{"formula": "crystalline MoPt/a-Al2O3 interface", "xc": "r²SCAN with HSE06 band edges", "remark": "a learned potential made the glass; doubtful", "φBp [eV]": 3.683}
{"formula": "tetragonal MgNdSi2", "sg": "I41/amd, tetragonal", "xc": "r2SCAN", "remark": "metallic, and in good metals electrons carry most of the heat", "bulk/shear modulus ratio": 1.37, "speed of longitudinal sound waves [km s⁻¹]": 5.87, "transverse elastic wave velocity vt [km s⁻¹]": 3.57, "average sound speed v_avg [km s⁻¹]": 3.94, "Debye temperature [K]": 427, "minimum phonon thermal conductivity [W/(m·K)]": 0.96}
{"formula": "orthorhombic Ag2Tl", "sg": "Cmcm, orthorhombic", "xc": "r2SCAN", "density of states N(E) averaged over approximately EF ± 0.2 eV [states/eV per atom]": 0.266}
{"formula": "cubic Cu3Mn4O12Zn", "sg": "Im-3, cubic", "xc": "r²SCAN+U", "closest Mn–O contact distance [Å]": 1.89, "closest Cu–O contact distance [Å]": 1.93, "closest Zn–O contact distance [Å]": 2.50}